{"formula": "Y3ZrCo8", "sg": "R3m", "xc": "r2SCAN meta-GGA", "formation energy relative to the convex hull [meV atom⁻¹]": 65, "E_coh [eV per atom]": 4.76, "density of states at the Fermi level [per eV per atom]": 0.95, "unrenormalized Sommerfeld coefficient γ_0 [mJ/(mol K²)]": 26.8, "D_calc [g cm⁻³]": 7.67}
{"formula": "rhombohedral GaAg2Ca4", "sg": "R-3m", "xc": "r2SCAN meta-GGA", "formation energy relative to the convex hull [meV atom⁻¹]": 55, "E_coh [eV per atom]": 2.71, "density of states at the Fermi level [per eV per atom]": 0.58, "unrenormalized Sommerfeld coefficient γ_0 [mJ/(mol K²)]": 9.52, "D_calc [g cm⁻³]": 3.77}